First-principles data

* V4W3Ru [Pmmm]: DFT (r2SCAN) reflectance (450 nm) 55 %, reflectance (550 nm) 60 %, reflectance (633 nm) 63 %, reflectance (650 nm) 63 %
* tetragonal ordered PbS0.5Se0.5 [I41/amd], external pressure of 2 GPa: DFT (r2SCAN) lattice constant a 6.014 Å, lattice constant c 12.01 Å, density 8.036 g/cm³, mean distance to the nearest neighbour 2.951 Å
* amorphous Sb39Te61: r²SCAN+rVV10 (remark: a learned potential made the glass; its conductivities tend to be high) Cahill-Pohl minimum thermal conductivity at 300 K 0.23 W/(m K), Cahill-Pohl minimum thermal conductivity at high temperature 0.24 W/(m K), longitudinal speed of sound 2.22 km/s, transverse speed of sound 1.18 km/s
* ScAu6Zn8 [R-3]: DFT (r2SCAN) states at Fermi level with spin-orbit coupling 0.30 per eV per atom